Crystal  Space group  Functional  Remark  Result
Lu2Si2O7  Fd-3m, no. 227  GGA-PBEsol  -  unit cell volume (88 atoms) 859.1 Å³
rocksalt InP  -  PET-MAD-S 1.6 (machine-learned potential)  -  volume of the unit cell 165.6 Å³; number of atoms in the cell 8; volume per atom 20.70 Å³
manganese aluminum tin carbide (Mn4AlSnC2)  P-6m2, no. 187  GGA-PBEsol  not the ground state  volume of the unit cell (8 atoms) 91.87 Å³
Al2Mo5  R-3m  MS2  -  unit cell volume (hexagonal axes) 322.6 Å³; number of atoms in the cell 21; volume per atom 15.36 Å³
Zn-Y-Ag compound ZnY6Ag  P-6m2, no. 187  PBE+SOC  -  unit cell volume (Z = 1) 219.4 Å³
HfSi2O6  C222, no. 21  rSCAN  -  unit cell volume 301.4 Å³; number of atoms in the cell 18; volume per atom 16.74 Å³
thorium rhodium hydride (ThRhH5)  Pmc2_1, no. 26  r2SCAN meta-GGA  -  cell volume 132.0 Å³; number of formula units Z 2; volume per atom 9.430 Å³
PbHgSeTe  Pmm2, no. 25  GGA-PBEsol  -  cell volume V (4 atoms) 147.1 Å³; volume per atom 36.78 Å³